compound & symmetry & method & result \\
\hline
beta-tritin tetranitride & - & SevenNet-l3i5+D3(BJ) (machine-learned potential) & cell volume V (Z = 2) 238.2 Å³ \\
Tl5Pu3O12 & P-62m & r2SCAN+U & cell volume V 368.2 Å³; number of formula units Z 1 \\
SO3 & Pnna & r²SCAN & cell volume V (Z = 4) 134.8 Å³ \\
B$_4$TaV & Immm & r²SCAN & cell volume V (Z = 2) 102.2 Å³ \\
Bi$_3$Sr$_2$ & Pnna & PBEsol & cell volume V 684.5 Å³; number of atoms in the cell 20 \\
C$_2$GeTi$_4$Zn & P-6m2 & r²SCAN & cell volume V 108.0 Å³; number of formula units Z 1; volume per atom 13.50 Å³ \\
Cu$_3$Pd$_3$Sb$_2$ & I-4m2 & MACE-MPA-0 (machine-learned potential) & cell volume V 250.8 Å³; number of formula units Z 2 \\
SnSi4Ge11 & Pm & GFN1-xTB (tight binding) & cell volume V (16 atoms) 385.2 Å³ \\
elemental silicon & C2/m & GFN1-xTB (tight binding) & cell volume V 365.6 Å³; number of atoms in the cell 16; volume per atom 22.85 Å³ \\
Hf3ScTi4Si8 & Pm & PBEsol & cell volume V (Z = 1) 251.2 Å³; volume per atom 15.70 Å³ \\
AuCu$_2$Pt & P4/mmm & r²SCAN & cell volume V (4 atoms) 55.84 Å³; volume per atom 13.96 Å³ \\
S$_4$SnTi & Cm & PBE+D3(BJ) & cell volume V (24 atoms) 496.0 Å³; volume per atom 20.67 Å³ \\
CaSn2Te3 & Immm & r2SCANh & cell volume V (12 atoms) 391.0 Å³; volume per atom 32.58 Å³ \\
C$_{11}$H$_{18}$Cl$_3$N$_2$NbO$_2$ & P-1 & r2SCAN+rVV10 & cell volume V (Z = 2) 772.6 Å³ \\
C54 TiSi2 & Fddd & PBEsol & cell volume V 332.3 Å³; number of formula units Z 8; volume per atom 13.85 Å³ \\
AlCoIrSc & I-4m2 & r²SCAN & cell volume V 112.7 Å³; number of atoms in the cell 8 \\